DFT results

| crystal | symmetry | lab value | theory | remark | result |
|---|---|---|---|---|---|
| nickel aluminum oxide | Cm, No. 8 | NiAl2O4 (cubic, Fd-3m): density = 4.45 g/cm³ (theoretical density) | r2SCAN+U | - | energy above the convex hull 28 meV atom⁻¹; density 4.49 g/cc |
| CrP₂O₇ | P2₁/c, No. 14 | - | r2SCAN+U | - | energy above the convex hull 30 meV atom⁻¹; density 3.00 g/cc |
| C₆H₁₀O₆ | C2, No. 5 | - | r2SCAN+rVV10 | - | energy above the convex hull 216 meV atom⁻¹; cohesive energy of the solid 4.55 eV per atom; density 1.56 g/cc |
| KIrH₂Cl₈ | P1̄, No. 2 | - | r2SCAN+rVV10 | - | energy above the convex hull 18 meV atom⁻¹; cohesive energy of the solid 2.88 eV per atom; density 3.23 g/cc; ΔHf (incl. SOC) -0.915 eV per atom |
| TlCr₂PaO₈ | C2/m, No. 12 | - | r2SCAN | - | energy above the convex hull 122 meV atom⁻¹; cohesive energy of the solid 5.48 eV per atom; density 5.05 g/cc; ΔHf (incl. SOC) -2.295 eV per atom |
| KBa2RhH8 | P-3m1 | - | r2SCAN | - | energy above the convex hull 42 meV atom⁻¹; cohesive energy of the solid 2.94 eV per atom; density 3.92 g/cc |
| Ba₂LaNbO₆ | R3̄, No. 148 | - | r2SCAN | - | energy above the convex hull 0.0 meV atom⁻¹; cohesive energy of the solid 6.44 eV per atom; density 6.18 g/cc |
| MnFe₃Cr₂(PO₄)₆ | P1, No. 1 | - | r2SCAN+U | - | energy above the convex hull 55 meV atom⁻¹; density 3.53 g/cc |
| Ag4BiF7 | C2/m | - | r2SCAN+rVV10 | - | energy above the convex hull 152 meV atom⁻¹; cohesive energy of the solid 3.31 eV per atom; density 7.04 g/cc; ΔHf (incl. SOC) -1.470 eV per atom |
| CaFe₄(PO₄)₄ | P1̄, No. 2 | - | r2SCAN+U | - | energy above the convex hull 71 meV atom⁻¹; density 3.15 g/cc |
| Li3AgS2 | Ibam | - | r2SCAN | - | energy above the convex hull 8 meV atom⁻¹; cohesive energy of the solid 3.41 eV per atom; density 3.10 g/cc |
| Li₄NBr | R3̄m, No. 166 | - | r2SCAN | - | energy above the convex hull 9 meV atom⁻¹; cohesive energy of the solid 2.96 eV per atom; density 2.47 g/cc |
| Ra₂OsH₆ | Fm3̄m, No. 225 | - | r2SCAN | - | energy above the convex hull 0.0 meV atom⁻¹; cohesive energy of the solid 3.36 eV per atom; density 7.58 g/cc; ΔHf (incl. SOC) -0.576 eV per atom |
| TbWN3 | P21/m | - | r2SCAN | 4f levels left out | energy above the convex hull 6 meV atom⁻¹; density 8.20 g/cc; ΔHf (incl. SOC) -1.184 eV per atom |
| CsK₂LiCl₄ | Cmcm, No. 63 | - | r2SCAN+rVV10 | - | energy above the convex hull 17 meV atom⁻¹; cohesive energy of the solid 3.43 eV per atom; density 2.47 g/cc |
| C₃₀H₂₈Cu₂N₆O₁₂ | P1̄, No. 2 | - | r2SCAN+rVV10 | - | energy above the convex hull 185 meV atom⁻¹; cohesive energy of the solid 5.08 eV per atom; density 1.89 g/cc |